DFT results

Task: estimate the DFT-r2SCAN result for the D03 LaMg₃(111) surface (outermost layer half a plane of Mg, subsurface Mg and La).
Answer: WF 3.70 eV

Task: estimate the DFT-HSE06 result for a Ca self-interstitial (Caᵢ) in monoclinic Ca₂B₆O₁₁ (dicalcium hexaborate) (No. 14).
Answer: E(2+/+) - E_VBM 5.01 eV, E_CBM - E(2+/+) 2.51 eV, E(+/0) - E_VBM 5.58 eV and E_CBM - E(+/0) 1.95 eV

Task: estimate the DFT-r2SCAN result for Sc5Ir2Ga5 (Immm).
Answer: reflectance at 450 nm 49 %, reflectance at 550 nm 50 %, reflectance at 633 nm 51 % and reflectance at 650 nm 51 %

Q: What does DFT-r2SCAN give for LaPd3Rh4O12 (Im-3)?
A: The CIELAB lightness L* is 66, the CIELAB a* is -3, the b* is -6 and the C* is 6.

Task: estimate the DFT-r2SCAN result for hexagonal Ca₃Ga₄Ge₂ (calcium gallium germanide) (No. 189).
Answer: n(Ga 4s) per atom summed over filled states 1.2, occupied Ga 4s band centre relative to EF -6.26 eV, n(Ga 4p) per atom summed over filled states 2.3, occupied Ga 4p band centre relative to EF -3.47 eV, n(Ge 4s) per atom summed over filled states 1.5 and occupied Ge 4s band centre relative to EF -8.52 eV

Q: What does r²SCAN with HSE06 band edges give for an interstitial H atom (Hᵢ) in monoclinic CaAl₂SiO₆ (No. 9) (in the growth that favours it most)?
A: The formation energy (EF = Eg/2) is 1.13 eV.

Task: estimate the r²SCAN+rVV10 result for tetragonal Ba₄PBiO (No. 107) (remark: doubtful: it includes the strain energy of another functional's geometry).
Answer: E_f -1.72 eV per atom

Task: estimate the DFT-r2SCAN result for tetragonal Cs₂MgSnSe₄ (cesium magnesium tin selenide) (No. 121).
Answer: G_VRH 11.60 GPa, Hill Young's modulus EH 29.34 GPa, elastic stiffness c11 36.67 GPa, elastic stiffness c12 9.50 GPa and elastic stiffness c13 7.13 GPa

Task: estimate the DFT-r2SCAN result for rhombohedral CoNiGeSi₃ (No. 160).
Answer: density of states within about 0.2 eV of the Fermi energy 0.190 states/eV per atom, G_VRH 72.36 GPa, Hill Young's modulus EH 188.8 GPa, elastic stiffness c11 276.7 GPa, elastic stiffness c12 114.1 GPa and elastic stiffness c13 99.01 GPa

Task: estimate the DFT-r2SCAN result for cubic LaCu₇O₁₂ (lanthanum copper oxide) (No. 204).
Answer: dν/dP of the highest-wavenumber mode 4.4 cm-1/GPa, mode Grüneisen parameter γ(ω_max) 1.47, minimum mode Grüneisen parameter for frequencies at or above 50 cm-1 0.56 and B 202 GPa

Task: estimate the DFT-r2SCAN result for trigonal TlTiTe₂ (thallium titanium telluride) (No. 164).
Answer: V/N 29.4 Å^3/atom

Task: estimate the DFT-HSE06 result for NbSe2Cl2 (P-1).
Answer: theoretical minimum vertical gap between the valence and conduction bands 1.93 eV and theoretical SOC-corrected band gap 1.87 eV